* BaPd2Zn5 in Immm, orthorhombic: r2SCAN permittivity at 633 nm (ε1) -20, permittivity at 633 nm (ε2) 12
* CaV(AsO4)2 in C2/m, monoclinic: r²SCAN+U net moment 0.00 μB/atom
* Na2ZnSn2S6 in Fdd2: r²SCAN and r²SCAN+rVV10 electronic permittivity 4.56, ionic permittivity 3.75, refractive index 2.14, birefringence 0.118, reflectance below the gap 0.131, electronic polarisability 35.8 Å³ per formula unit
* orthorhombic dicalcium silicide: r²SCAN shifted to the HSE06 gap theoretical onset above band gap 0.41 eV, onset of direct absorption at 10 per μm 1.73 eV, direct absorption at 589 nm 49 per μm, efficiency of an ideal solar cell 0.5 μm thick by direct absorption 16.9 %